Simulation summary

Mn₂Ni₂GeAs in P-6m2, #187; r²SCAN; average volume per atom: 13.2 Å^3/atom